Computed values

Task: estimate the HISS result for Ge<sub>5</sub>SSe<sub>3</sub>Te (space group No. 107).
Answer: volume 23.3 Å³ per atom

Task: estimate the r2SCAN+U result for As<sub>2</sub>CrMgO<sub>7</sub> (space group No. 14).
Answer: magnitude of the Cr quadrupole coupling constant 11.7 MHz and maximum chromium nuclear quadrupole resonance (NQR) frequency 6.36 MHz

Q: What does r2SCAN+rVV10 give for non-crystalline germanium-silicon-tellurium-selenium (29 at.% Ge, 21 at.% Si, 42 at.% Te and 8 at.% Se) (remark: a learned potential made the glass; this method failed its lab check; its conductivities tend to be low)?
A: The AF thermal conductivity at 600 K is 0.142 W/(m K).

Q: What does HSE06 give for RhSe<sub>3</sub>TlU (space group No. 63)?
A: The calculated band gap is 0.00 eV.